DFT results

CaLaPd2 (space group Pmc21) | DFT-r2SCAN | mean atomic volume: 24.4 Å^3/atom